r²SCAN predicts that NdGa2 (space group P6/mmm, no. 191) has a B_0 of 78 GPa.
HSE gives O 1s in TiNb3O6 (space group R-3, no. 148) a binding energy below the valence band edge of 529.41 eV.
r²SCAN predicts that Hf2NbZn (space group P4/mmm) has a 450 nm reflectance of 49 %, a 550 nm reflectance of 46 %, a 633 nm reflectance of 50 % and a 650 nm reflectance of 50 %.
r2SCAN+rVV10 predicts that Rb5LiO2Te (space group P4/mmm) has a m_e* of 0.44 m_e.
r²SCAN gives Mg5IrPd4 (space group P4/mmm, no. 123) a shear modulus of elasticity of 43.1 GPa, a modulus of elasticity of 115 GPa, a Poisson's ratio σ of 0.33, a crystal density of 7.94 g/cm³, a bulk modulus of 114 GPa and an A_U of 2.9.
r²SCAN gives Ca2FeIr4Ge3 (space group P-4m2, no. 115) a D(E_F) with spin-orbit interaction of 0.37 per eV per atom.
r2SCAN+rVV10 predicts that ZnAlON (space group P3m1) has an enthalpy of formation of -1.73 eV per atom.
r²SCAN predicts that Ba2Au3Al4Ge (space group P-4m2) has a D(E_F) with spin-orbit interaction of 0.52 per eV per atom.
GW (G0W0@PBEsol) predicts that Li3BrICl (space group Cc, no. 9) has a calculated bandgap of 6.47 eV.
r²SCAN gives ScAu8Ga2 (space group C2/m, no. 12) a real permittivity ε′ at 633 nm of -11 and an imaginary part of the dielectric constant at a wavelength of 633 nm of 28.
r²SCAN predicts that Ca2Ga2Al5 (space group P4/mmm, no. 123) has a spectral extent of optical hyperbolicity of 0.00 eV and a mean interband ε″ (800–2500 nm) of 32.
r²SCAN gives Ga4As3P (space group P-43m) a lowest formation energy of an A_B + B_A antisite defect pair of 2.78 eV.
GLLB-SC gives GaGe3C3N (space group Pm, no. 6) (on the lattice of GaSi3C3N) a calculated min. direct gap of 4.242 eV.
r²SCAN gives hafnium (Hf) (space group P63/mmc, no. 194) a square root of the per-axis mean-square displacement (MSD) of Hf at 0 K of 0.033 Å.
r²SCAN gives IrAuSn2 (space group P-3m1, no. 164) a CIELAB lightness L* of 80, a colour parameter a* of -1, a yellowness (b*) of 2 and a C* value in CIELAB color space of 2.
r²SCAN predicts that Cs2SiH6 (space group P-3m1, no. 164) has a hole effective mass m_h* in the (001) plane of 1.9 m_e and a c-axis hole mass m_h,c of 1.6 m_e.
HSE gives Li5SbSe4 (space group Immm, no. 71) a calculated E_g (direct) of 1.90 eV, a calculated E_g^SOC of 1.45 eV and a calculated E_g^dir (with SOC) of 1.84 eV.
r2SCAN+rVV10 gives BaGeP (space group Pmma) a plasma energy of 3.69 eV, a root-mean-square Fermi velocity of 6.48 ×10⁵ m/s, a λ × ρ_0 of 24.9 ×10⁻¹⁶ Ω m², a minimum plasma energy ħω_p of 2.50 eV, a max. plasma freq. of 4.62 eV and an electrical resistivity times electron mean free path (ρ·λ) for transport along the best axis of 18.9 ×10⁻¹⁶ Ω m².
HSE gives Li3PaSn2S6 (space group C2/m) a calculated bandgap of 1.77 eV.
Experimentally, ZnBr2 (I41/acd) has a formation enthalpy of -328.7 kJ/mol (298 K). rVV10 gives ZnBr2 (space group I41/acd) an enthalpy of formation of -0.86 eV per atom.
HSEsol gives Ag4Au5Cu (space group P2/m, no. 10) an electronic density of states near the Fermi level (within about 0.2 eV) of 0.201 states/eV per atom.
HSE gives Tl2TiCl2F4 (space group C2/m) a calculated bandgap of 3.77 eV.
GGA-PBEsol gives Pb_{Al} in WAlO4 (space group C2/m, no. 12) (1 in 6) an energy of substitution of 7.37 eV.
r²SCAN gives Cu6AuAl2 (space group P-1, no. 2) a principal component of the electric field gradient at the aluminum site of -0.31 ×10²¹ V/m², an Al quadrupolar asymmetry parameter η_Q of 0.69, an Al quadrupolar coupling constant C_Q (absolute value) of 1.10 MHz and a highest-frequency Al NQR line of 0.306 MHz.
r²SCAN gives Sr3Al2SbO9 (space group P-3m1, no. 164) a ρλ along the worst axis of 682 ×10⁻¹⁶ Ω m².
r2SCAN+rVV10 predicts that KTlCuBr6 (space group P1, no. 1) has a Cu–Br nearest-neighbor distance of 2.44 Å, a Tl–Br nearest-neighbor distance of 2.64 Å and a K–Br nearest-neighbor distance of 3.21 Å.
r²SCAN gives RbK2PtO2 (space group Pnnm) a 300 K effective density of valence-band states N_V of 6.7e+20 cm⁻³, a ΔE to next VB (same spin) of 0.00 eV and an energy offset to the valence-band maximum of the other spin channel of 0.26 eV.
r²SCAN gives hexagonal BiPO4 (space group P3121) an average Bi Bader charge of 2.16 e, an average P Bader charge of 3.87 e and an average O Bader charge of -1.51 e.
r²SCAN predicts that Ga3AsSe2 (space group P3m1, no. 156) has an electronic contribution to the dielectric constant from r2SCAN of 8.18.
r2SCAN+rVV10 predicts that V2Se9 (space group C2/c) has a shear modulus of elasticity of 7.9 GPa, a modulus of elasticity of 20.9 GPa, a Poisson's ratio σ of 0.32, a crystal density of 4.98 g/cm³, a bulk modulus of 17.6 GPa and an A_U of 10.
r2SCAN+rVV10 predicts that K2La6OsI12 (space group P21/c, no. 14) has a K 3p PDOS per atom integrated over occupied states of 6.0, a K 3p-band center vs. VBM (occupied states) of -15.84 eV, a La 5d PDOS per atom integrated over occupied states of 2.0, a La 4f PDOS per atom integrated over occupied states of 0.2, a La 4f-band center vs. VBM (occupied states) of -2.60 eV and an Os 5d PDOS per atom integrated over occupied states of 6.8.
r²SCAN gives Pd15PtBi4 (space group P4/mmm, no. 123) an average Pd Bader charge of -0.16 e, an average Pt Bader charge of -0.31 e and an average Bi Bader charge of 0.69 e.